{"formula": "rhombohedral La₈Te₄SeS₃", "sg": "R3̄m", "xc": "r2SCAN+rVV10", "permittivity at 633 nm (ε1)": -0.90, "permittivity at 633 nm (ε2)": 2.9}
{"formula": "monoclinic NaGa₃O₅", "sg": "C2/m", "case": "H in an interstitial position", "xc": "r2SCAN, against HSE06's band edges", "defect's donor level, below the conduction-band bottom [eV]": 0.71, "defect's acceptor level, above the valence-band top [eV]": 3.48, "defect's deepest level, from the nearer band edge [eV]": 0.71, "formation energy of interstitial H⁺ at the valence-band top, from H2 gas [eV]": -1.32}
{"formula": "rhombohedral Sr₃La₄O₉", "sg": "R3", "xc": "DFT-r2SCAN", "electron mass (in the ab plane) [m_e]": 0.65, "electron mass (along c) [m_e]": 0.69}
{"formula": "AuAlIn", "sg": "Fm3̄m", "case": "random solid solution", "xc": "DFT-r2SCAN", "volume [Å³ per atom]": 20.7}